Simulation summary

HfNi2Zn (P63/mmc)
functional: DFT-r2SCAN
interband ε2 (0.5 eV): 74
interband ε2 (0.75 eV): 47
interband ε2 (1 eV): 23
interband ε2 (1.25 eV): 23
interband ε2 (1.5 eV): 24
interband ε2 (2 eV): 16

orthorhombic CrNi$_3$ (Pmmm)
functional: optB86b-vdW
remark: doubtful: the cells may be in different spin or electronic states, so their differences needn't come from the stated change
density of states within about 0.2 eV of the Fermi level: 1.323 states/eV per atom

orthorhombic Sc$_3$RuGa$_2$Al$_2$Zn (Amm2)
functional: DFT (LDA)
density of states within about 0.4 eV of the Fermi level: 0.700 states/eV per atom

Ti4TaN5 (P63/mmc)
functional: DFT-r2SCAN
calculated band gap: 0.00 eV

monoclinic BaCuN (C2/c), mobile electrons
functional: HSE06+SOC
highest power factor over relaxation time (300 K): 2.3 ×10¹⁰ W/(m K² s)
highest power factor over relaxation time (600 K): 6.0 ×10¹⁰ W/(m K² s)
highest power factor over relaxation time (900 K): 11 ×10¹⁰ W/(m K² s)

hexagonal ordered Hf$_2$In$_{0.5}$Ga$_{0.5}$N(11$\bar{2}$0) (P$\bar{6}$m2), 4.8 Å thick film
functional: HISS
remark: doubtful: it includes the strain energy of another functional's geometry
surface energy: 1.97 J/m2

trigonal PbRhTeO$_6$ (P$\bar{3}$1c)
functional: DFT-r2SCAN
distance to the next valence band of its spin: 0.09 eV

Zn3Ga2 (P-3m1)
functional: HISS+SOC
lowest optical phonon at the zone centre (negative if imaginary): 62.83 cm⁻¹

orthorhombic Hf$_6$Ru$_5$Rh (Immm)
functional: DFT-r2SCAN
states at Fermi level with spin-orbit coupling: 0.37 per eV per atom
cohesive energy with spin-orbit coupling: 6.86 eV/atom

triclinic GaPO$_3$S (P1)
functional: DFT-r2SCAN
mean Bader charge (Ga): 1.86 e
mean Bader charge (P): 3.46 e
mean Bader charge (O): -1.49 e
mean Bader charge (S): -0.85 e

CsGd(CO3)2 (P-1)
functional: DFT-r2SCAN
electron density of states mass: 32 m_e
effective density of conduction states at 300 K: 4.6e+21 per cm³
distance to the next conduction band of its spin: 0.00 eV
distance to the conduction bottom of the other spin: 0.07 eV
hole mass: 27 m_e
hole density of states mass: 15 m_e

monoclinic Sc$_3$Cu$_4$Ga$_2$ (C2/m)
functional: DFT-r2SCAN
remark: metallic, and in good metals electrons carry most of the heat
bulk over shear modulus: 1.96
longitudinal sound speed: 5.33 km/s
transverse sound speed: 2.94 km/s
mean sound speed: 3.27 km/s
Debye temperature: 386 K
minimum lattice thermal conductivity: 0.98 W/(m K)

tetragonal Ag$_2$BeGeS$_4$ (I$\bar{4}$)
functional: DD-r²SCANH with spin-orbit coupling
calculated band gap: 2.98 eV

orthorhombic La$_2$PtAu$_3$ (Pmm2)
functional: DFT-r2SCAN
nearest neighbours (Pt–Au): 2.69 Å
nearest neighbours (Au–Au): 2.72 Å
nearest neighbours (La–Pt): 3.11 Å
nearest neighbours (La–Au): 3.18 Å

cubic strontium dichloride
functional: RPBE
lattice constant a: 7.182 Å
measured: a = 6.98 Å (C1 (fluorite or antifluorite type))

tetragonal TaMoIr$_6$ (P4/mmm)
functional: DFT-r2SCAN
states at the Fermi level: 0.48 per eV per atom